Simulation summary

We ran DFT-r2SCAN on trigonal O₆SrTeZr (P312) and found that its r2SCAN band gap without spin-orbit coupling is 3.43 eV.
We ran DFT-r2SCAN on monoclinic F₅GaSn (C2/c) and found that its r2SCAN band gap without spin-orbit coupling is 4.24 eV.
We ran DFT-r2SCAN on Fr2RbH3 (I4/mmm) and found that its r2SCAN band gap without spin-orbit coupling is 2.50 eV.
We ran DFT-r2SCAN on rhombohedral Cl₈Hg₃Zn (R-3m) and found that its r2SCAN band gap without spin-orbit coupling is 2.60 eV.
We ran DFT-r2SCAN on rhombohedral BaCaIP (R3m) and found that its r2SCAN band gap without spin-orbit coupling is 1.73 eV.
We ran DFT-r2SCAN on monoclinic AgF₄OV (P2₁/c) and found that its r2SCAN band gap without spin-orbit coupling is 1.80 eV.
We ran DFT-r2SCAN on orthorhombic GaSe₆Y₃ (Cmc2₁) and found that its r2SCAN band gap without spin-orbit coupling is 1.91 eV.
When tetragonal GeS₅Sn₄ (I4) is calculated with DFT-r2SCAN, the r2SCAN band gap without spin-orbit coupling is 0.59 eV.
When InGe2NbO8 (I-4m2) is calculated with DFT-r2SCAN, the r2SCAN band gap without spin-orbit coupling is 3.59 eV.
We ran DFT-r2SCAN on orthorhombic N₈ORaSi₆ (Imm2) and found that its r2SCAN band gap without spin-orbit coupling is 4.91 eV.
We ran DFT-r2SCAN on In6Br5Cl (Immm) and found that its r2SCAN band gap without spin-orbit coupling is 1.21 eV.
We ran DFT-r2SCAN on trigonal LaO₆PtSb (P312) and found that its r2SCAN band gap without spin-orbit coupling is 2.82 eV.
We ran DFT-r2SCAN on monoclinic C₅H₄Br₂CuN (P2₁/c) and found that its r2SCAN band gap without spin-orbit coupling is 1.68 eV.
We ran DFT-r2SCAN on BaCaSi (P4/nmm) and found that its r2SCAN band gap without spin-orbit coupling is 0.21 eV.